First-principles data

Q: What does r2SCAN give for tetragonal CaCuZn2Se4 (I-42m)?
A: The unit-cell volume is 399.0 Å³ and the number of formula units Z is 2.

Task: estimate the optB88-vdW result for ZrS2 (P-3m1).
Answer: volume of the conventional unit cell 67.77 Å³ and number of formula units Z 1

Task: estimate the r2SCAN result for tetragonal Hf4NiGe (I422).
Answer: unit cell volume 223.0 Å³ and number of formula units Z 2

Q: What does PBE give for rhombohedral In6AlSb7 (R3)?
A: The unit cell volume (hexagonal axes) is 1492 Å³ and the number of atoms in the cell is 42.